When orthorhombic Zr4PdAg [Cmmm, #65] is calculated with DFT-PBEsol, the unit cell volume (12 atoms) is 240.1 Å³.
When tetragonal AuAgIn [P4/nmm, #129] is calculated with N12, the cell volume (6 atoms) is 113.8 Å³.
When trigonal In2Ga2SSe3 [P3m1, #156] is calculated with PBE+D3(BJ), the cell volume V is 208.9 Å³ and the number of atoms in the cell is 8.
We ran DFT (LDA) on Cs4WSeO6 [P3] and found that its unit cell volume is 293.9 Å³ and its number of atoms in the cell is 12.
When orthorhombic TiNbVN3 [Imm2, #44] is calculated with DFT-PBEsol, the unit cell volume (12 atoms) is 113.6 Å³.
When monoclinic PbB2SO2F2 [Cm, #8] is calculated with rVV10, the conventional cell volume is 206.8 Å³ and the number of formula units Z is 2.
We ran PET-OMat-S (machine-learned potential) on monoclinic SnPb2STe2 [C2/c, #15] and found that its volume of the conventional unit cell is 763.2 Å³, its number of atoms in the cell is 24 and its volume per atom is 31.80 Å³.
When tetragonal AgCuAl2Te4 [I-42m, #121] is calculated with hybrid DFT (HSE06), the cell volume V is 465.6 Å³ and the number of formula units Z is 2.
When orthorhombic Sr2OIBr [Ima2, #46] is calculated with DFT-PBEsol, the volume of the conventional unit cell is 576.5 Å³, the number of atoms in the cell is 20 and the volume per atom is 28.83 Å³.
When monoclinic Rb2KHgInTeS3 [P2_1/c, #14] is calculated with DFT (r2SCAN), the unit cell volume is 1187 Å³ and the number of atoms in the cell is 36.
When orthorhombic Sn2Ge4SiC [Fmm2, #42] is calculated with hybrid DFT (HSE06), the volume of the conventional unit cell (Z = 4) is 698.2 Å³.
When orthorhombic Y3Cu4As4 [Immm, #71] is calculated with DFT-PBEsol, the volume of the unit cell is 390.4 Å³, the number of atoms in the cell is 22 and the volume per atom is 17.74 Å³.
We ran DFT-PBEsol on tetragonal Sc3Ru2Pt [P4/mmm, #123] and found that its cell volume is 97.64 Å³ and its number of formula units Z is 1.
When tetragonal Zn2GaAl2 [I4/mmm, #139] is calculated with hybrid DFT (HSE06), the volume of the conventional unit cell is 181.8 Å³ and the number of atoms in the cell is 10.
We ran DFT (LDA) on InN [F-43m] and found that its unit cell volume (8 atoms) is 119.8 Å³.
When monoclinic HfZrTa4Mo2C6 [Pm, #6] is calculated with DFT (r2SCAN), the unit cell volume (14 atoms) is 174.1 Å³.
When GeSe2 [I-42d] is calculated with PET-MAD-S 1.6+D3(BJ) (machine-learned potential), the volume of the unit cell is 323.0 Å³ and the number of atoms in the cell is 12.
When tetragonal Sc4TaNbCo6 [I4/mmm, #139] is calculated with HSE12s, the unit cell volume (24 atoms) is 391.8 Å³ and the volume per atom is 16.33 Å³.
We ran r2SCAN+rVV10 on hexagonal Fe3Cu [P6_3/mmc, #194] (remark: doubtful) and found that its unit-cell volume is 94.38 Å³, its number of formula units Z is 2 and its volume per atom is 11.80 Å³.
We ran PET-OMAD-S (machine-learned potential) on monoclinic B2AsP [Cm, #8] and found that its cell volume is 201.3 Å³ and its number of atoms in the cell is 16.
When triclinic Ir4Ge3As2Se3 [P1, #1] is calculated with r2SCAN+rVV10, the unit cell volume (Z = 1) is 213.7 Å³.
We ran r2SCAN+rVV10 on orthorhombic NiYSe [Amm2, #38] and found that its volume of the unit cell (Z = 2) is 107.1 Å³.
We ran DFT-PBE on trigonal InGaAs2 [P3m1, #156] and found that its unit cell volume is 106.8 Å³ and its number of formula units Z is 1.
We ran DFT (r2SCAN) on orthorhombic gallium tantalate [Pnc2, #30] and found that its volume of the unit cell (12 atoms) is 127.6 Å³.